DFT results

[DFT-r2SCAN] cubic Ag3Mg4F12 (Im-3, no. 204) (remark: the magnetic order is undecided): net magnetic moment = 0.1 μB per atom
[r2SCAN + SOC] half-Heusler TbNiSb (F-43m, no. 216) (remark: The undoped crystal's own electrons and holes change the coefficient by 10 μV/K or more up to 10¹⁹ per cm³ at 600 K and up to 10²⁰ at 900 K, and the second set's often at heavier doping and lower temperature too. Those values hang on the gap, and on giving electrons and holes the same relaxation time. In the DFT code and without spin-orbit coupling, HSE06 gives these bands a gap of 0.47 eV): undoped carriers of each sign (300 K) = 1.3e+16 per cm³, undoped carriers of each sign (600 K) = 2.2e+18 per cm³, undoped carriers of each sign (900 K) = 1.6e+19 per cm³
[DFT-r2SCAN] triclinic WTiZrSnS8 (P-1, no. 2): volume = 22 Å³ per atom
[DFT-r2SCAN] cubic Ni2ZrSn (Fm-3m, no. 225): plasma frequency = 4.00 eV, rms Fermi velocity = 4.38 ×10⁵ m/s, resistivity times mean free path = 13.8 ×10⁻¹⁶ Ω m²